At the r2SCAN+rVV10 level, Cu2Bi2LaO4Se2 [I4/mmm] shows a V_zz(O) of 7.65 ×10²¹ V/m², a η_Q(O) of 0.93, an unsigned quadrupole coupling constant (QCC) of O of 4.73 MHz, a position of the highest-frequency peak in the oxygen NQR spectrum of 1.27 MHz, a V_zz(Se) of -9.21 ×10²¹ V/m² and a η_Q(Se) of 0.00.
According to r2SCAN, the Zr-Zn-In compound Zr2Zn2In [P4/mbm] has a V_zz(Zr) of 9.73 ×10²¹ V/m², a η_Q(Zr) of 0.04, an unsigned quadrupole coupling constant (QCC) of Zr of 41.4 MHz, a position of the highest-frequency peak in the zirconium NQR spectrum of 12.4 MHz, a V_zz(Zn) of -2.19 ×10²¹ V/m² and a η_Q(Zn) of 0.80.
At the r2SCAN level, NbNi3Zn2 [P4/mmm] shows a V_zz(Nb) of -3.35 ×10²¹ V/m², a η_Q(Nb) of 0.00, an unsigned quadrupole coupling constant (QCC) of Nb of 25.9 MHz, a position of the highest-frequency peak in the niobium NQR spectrum of 4.32 MHz, a V_zz(Zn) of -0.23 ×10²¹ V/m² and a η_Q(Zn) of 0.00.
At the r2SCAN+rVV10 level, RePOCl8 [Pnma] shows a V_zz(Re) of -27.6 ×10²¹ V/m², a η_Q(Re) of 0.73, an unsigned quadrupole coupling constant (QCC) of Re of 1296 MHz, a position of the highest-frequency peak in the rhenium NQR spectrum of 359 MHz, a V_zz(P) of -4.46 ×10²¹ V/m² and a η_Q(P) of 0.12.
According to r2SCAN, Ce2Pt4BeSi3 [P-4m2] has a V_zz(Be) of -0.02 ×10²¹ V/m².
At the r2SCAN+rVV10 level, Ra5TeS4 [C2/m] shows a V_zz(Te) of 3.12 ×10²¹ V/m² and a η_Q(Te) of 0.58.
At the r2SCAN+rVV10 level, the lanthanum telluride LaTe [P63/mmc] shows a V_zz(La) of -7.75 ×10²¹ V/m², a η_Q(La) of 0.00, an unsigned quadrupole coupling constant (QCC) of La of 38.6 MHz, a position of the highest-frequency peak in the lanthanum NQR spectrum of 8.27 MHz, a V_zz(Te) of 4.55 ×10²¹ V/m² and a η_Q(Te) of 0.00.
According to r2SCAN, the magnesium zirconium fluoride MgZr2F10 [C2/c] has a V_zz(Mg) of -1.63 ×10²¹ V/m², a η_Q(Mg) of 0.28, an unsigned quadrupole coupling constant (QCC) of Mg of 7.84 MHz, a position of the highest-frequency peak in the magnesium NQR spectrum of 2.32 MHz, a V_zz(Zr) of -5.41 ×10²¹ V/m² and a η_Q(Zr) of 0.80.
At the r2SCAN+U level, the aluminum tungsten oxide AlWO4 [Cmmm] shows a V_zz(Al) of 1.13 ×10²¹ V/m², a η_Q(Al) of 0.98, an unsigned quadrupole coupling constant (QCC) of Al of 4.02 MHz, a position of the highest-frequency peak in the aluminum NQR spectrum of 1.07 MHz, a V_zz(W) of 4.91 ×10²¹ V/m² and a η_Q(W) of 0.46.
According to r2SCAN+U+rVV10, the niobium vanadium chloride NbVCl6 [P-31m] has a V_zz(Nb) of -16.8 ×10²¹ V/m², a η_Q(Nb) of 0.00, an unsigned quadrupole coupling constant (QCC) of Nb of 130 MHz, a position of the highest-frequency peak in the niobium NQR spectrum of 21.7 MHz, a V_zz(V) of -0.25 ×10²¹ V/m² and a η_Q(V) of 0.00.
According to r2SCAN, the Er-Ga compound ErGa3 [Pm-3m] has a V_zz(Er) of 0.00 ×10²¹ V/m², a V_zz(Ga) of 7.42 ×10²¹ V/m², a η_Q(Ga) of 0.00, an unsigned quadrupole coupling constant (QCC) of Ga of 30.7 MHz and a position of the highest-frequency peak in the gallium NQR spectrum of 15.3 MHz.
At the r2SCAN+rVV10 level, the calcium lanthanum telluride CaLa6Te8 [Fm-3m] shows a V_zz(Ca) of 0.00 ×10²¹ V/m², a V_zz(La) of 0.66 ×10²¹ V/m², a η_Q(La) of 0.21, an unsigned quadrupole coupling constant (QCC) of La of 3.28 MHz and a position of the highest-frequency peak in the lanthanum NQR spectrum of 0.699 MHz.
At the r2SCAN+U level, Na2CoPt2O6 [C2/m] shows a V_zz(Na) of -0.57 ×10²¹ V/m², a η_Q(Na) of 0.17, an unsigned quadrupole coupling constant (QCC) of Na of 1.44 MHz, a position of the highest-frequency peak in the sodium NQR spectrum of 0.723 MHz, a V_zz(Co) of 11.2 ×10²¹ V/m² and a η_Q(Co) of 0.15.
At the r2SCAN level, the strontium rhodium palladium silicide SrRhPdSi2 [I-4m2] shows a V_zz(Pd) of 2.42 ×10²¹ V/m², a η_Q(Pd) of 0.00, an unsigned quadrupole coupling constant (QCC) of Pd of 38.6 MHz, a position of the highest-frequency peak in the palladium NQR spectrum of 11.6 MHz, a V_zz(Si) of 1.84 ×10²¹ V/m² and a η_Q(Si) of 0.94.
At the r2SCAN level, the Zr-Pd compound Zr3Pd [Pm-3n] shows a V_zz(Zr) of 13.8 ×10²¹ V/m², a η_Q(Zr) of 0.00, an unsigned quadrupole coupling constant (QCC) of Zr of 58.7 MHz, a position of the highest-frequency peak in the zirconium NQR spectrum of 17.6 MHz and a V_zz(Pd) of 0.00 ×10²¹ V/m².
At the r2SCAN+U level, the potassium titanium fluoride K2TiF5 [Pnma] shows a V_zz(Ti) of -4.88 ×10²¹ V/m², a η_Q(Ti) of 0.95, an unsigned quadrupole coupling constant (QCC) of Ti of 29.1 MHz and a position of the highest-frequency peak in the titanium NQR spectrum of 5.63 MHz.